InTm₂Na₃Se₆ [#12], Tm monovacancy (V_Tm)
functional: DFT-HSE06
remark: 4f levels left out
(3+/+) level relative to the valence band maximum: 0.42 eV
(3+/+) level's depth below the conduction band minimum: 1.78 eV

ZnCd₃S₄ [#215], Li replacing Cd (Li_Cd)
functional: r²SCAN with HSE06 band edges
(+/0) level relative to the valence band maximum: 0.23 eV
(+/0) level's depth below the conduction band minimum: 2.10 eV
(0/-) level relative to the valence band maximum: 0.31 eV
(0/-) level's depth below the conduction band minimum: 2.02 eV